DFT results

tetragonal magnesium sulfide (I4cm, #108) by DFT (r2SCAN) → volume of the conventional unit cell 406.6 Å³, number of formula units Z 8, volume per atom 25.41 Å³
orthorhombic BaBi$_2$ (Cmcm, #63) by r²SCAN+rVV10 → unit cell volume (12 atoms) 440.6 Å³
CaAl2SnO6 (R3) by DFT (PBEsol) → cell volume V (hexagonal axes) 309.0 Å³, number of atoms in the cell 30
monoclinic YAu$_6$Al (C2/m, #12) by DFT (r2SCAN) → conventional cell volume (Z = 2) 292.8 Å³
HgAl2Se4 (C2) by PET-OMAD-S (machine-learned potential) → volume of the unit cell (Z = 2) 354.1 Å³
MnRhSe4 (P2/m) by r²SCAN+rVV10 → cell volume V 119.5 Å³, number of atoms in the cell 6
orthorhombic TiNb$_2$N$_3$ (Immm, #71) by DFT (PBE) → conventional cell volume (12 atoms) 124.9 Å³
trigonal SnSi$_2$C$_3$ (P3m1, #156) by DFT (PBEsol) → unit cell volume 72.90 Å³, number of formula units Z 1